We ran r2SCAN meta-GGA on the (331) surface of Ca$_{2}$Ta$_{2}$O$_{6}$F in No. 227 (a half layer of O termination above O) and found that its half the trace of the mean surface stress tensor (tensile positive) is 1.2 N/m.